{"formula": "Ba2Zr3Ti2O9", "sg": "P4/mmm, #123", "xc": "r2SCAN", "total spin moment per formula unit [μB]": 0.00}
{"formula": "Fe2Ga2Ge", "sg": "P-3m1, #164", "xc": "PBEsol", "remark": "not the ground state", "total spin moment per formula unit [μB]": 2.58}